TiFeCoGa (#216) / GGA-PBEsol / V/N: 12 A^3/atom
Rb3YbF6 (#14) / r²SCAN / formation energy: -3.4 eV per atom
ZrNiCuSi2 (#119), -2.4% uniaxial strain along [100] / SevenNet-l3i5 (machine-learned potential) / lowest zone-center optical phonon frequency (negative if imaginary): 138.2 1/cm
Sr2Pd3Ge (#166) / r²SCAN / V/N: 20 A^3/atom
HfAu2Cu (#123), on the lattice of TaAu2Cu / GGA-PBEsol (remark: doubtful) / mean Fermi speed: 6.415 10⁵ m/s
B1 PbS / G₀W₀@r2SCAN / calculated G0W0 band gap: 0.92 eV; vs experiment: band gap = 0.4 eV (bulk)
nitronium nitrate (N2O5) / r2SCAN+rVV10 / mean Bader atomic volume of nitrogen: 5.7 Å3 / mean Bader atomic volume of oxygen: 13.5 Å3
rhombohedral Al4C3 (#166), -0.5% uniaxial strain along [1-100] / GGA-PBEsol / lowest zone-center optical phonon frequency (negative if imaginary): 167.0 1/cm / average lattice thermal conductivity at room temperature: 26.12 W m⁻¹ K⁻¹ / κ_L (⊥ c, 300 K): 27.18 W m⁻¹ K⁻¹ / lattice thermal conductivity κ_L along c at room temperature: 23.99 W m⁻¹ K⁻¹ / average lattice thermal conductivity of the isotopically pure crystal at room temperature: 26.16 W m⁻¹ K⁻¹
Zr2Ir (I4/mcm), (321) surface / r²SCAN / specific surface energy: 2.0 J m⁻²
Bi2ScGaO6 (#14) / r²SCAN / effective mass of electrons: 0.75 m_0
Ti2Rh (#227) / HSE / lowest zone-center optical phonon frequency (negative if imaginary): -272.7 1/cm
BaSr3Zn2As2Sb2 (Pm) / HSE / calculated band gap: 1.0 eV
Fr2NaBiBr6 (#225) / r2SCAN+rVV10 / shortest Bi–Br bond length: 2.84 angstrom / shortest Na–Br bond length: 2.85 angstrom / shortest Fr–Br bond length: 4.02 angstrom
ilmenite-type AgBiO3 / r2SCAN + SOC (remark: The undoped crystal's own electrons and holes change the coefficient by 10 μV/K or more up to 10²¹ per cm³ at 300 K, up to 10²¹ at 600 K and up to 10²¹ at 900 K, and the second set's often at heavier doping and lower temperature too. Those values, of which some even have their sign reversed, hang on the overlap, and on giving electrons and holes the same relaxation time. r2SCAN can close a real gap. HSE06 gives these bands no gap) / thermoelectric power of the undoped crystal at room temperature: -20 μV/K / thermoelectric power of the undoped crystal at 600 K: -43 μV/K / thermoelectric power of the undoped crystal at 900 K: -52 μV/K
SiSe2 (#72), +1.5% uniaxial strain along [100], other dimensions held / N12 / reciprocal of the direction-averaged inverse hole effective mass: 1.667 m_0
Zn3SeS2 (P3m1) / r2SCAN+rVV10 / V/N: 20 A^3/atom
film of tetragonal InGaP2(001) [zincblende (100)] on orthorhombic BaNb2O6(021) / r2SCAN+rVV10 / interface separation energy: 0.63 J m⁻² / minimum interfacial distance: 1.91 angstrom / interfacial dipole: 2.01 eV
Rb3NaPbO4 (#14) / r²SCAN / elastic tensor component C44: 15.3 GPa / elastic tensor component C55: 15.5 GPa / elastic tensor component C66: 17.6 GPa / elastic tensor component C15: 2.1 GPa / elastic tensor component C25: -3.3 GPa / elastic tensor component C35: 1.3 GPa
C2H12N6O8S2Zn (I-42d) / r²SCAN / n (E ⊥ c): 1.533 / n (E ∥ c): 1.537
V7B4C4 (Immm) / r²SCAN / bulk modulus K: 299 GPa
LiCu2BP2O8(OH)2 (#15) / r2SCAN+U / mean Cu spin magnetic moment including the spin polarization it induces: 1 Bohr magnetons
Sc2Cu2Zn15 (#166) / r²SCAN / Sc-3d N(E_F) per eV per Sc atom: 1.29 / Cu-3d N(E_F) per eV per Cu atom: 0.081 / Zn-3d N(E_F) per eV per Zn atom: 0.009
LaYPd4In2 (#187) / r²SCAN / elastic tensor component C11: 155 GPa / elastic tensor component C12: 88.4 GPa / elastic tensor component C13: 68.8 GPa / elastic tensor component C33: 131 GPa / elastic tensor component C44: 30.3 GPa
MgZn3Sn2SO7 (P1), far pair / SCAN+rVV10 (remark: doubtful: the cells may differ in a second way, such as a distortion that only some of them made, so their differences needn't come from the stated change) / calculated largest spacing between adjacent energy levels near the Fermi level: 1.378 eV / calculated HOMO-LUMO gap: 1.378 eV